Simulation summary

r2SCAN meta-GGA gives BaRe2O6 (space group Pbam) a contrast of the reflectance between polarisations at 633 nm of 54 points.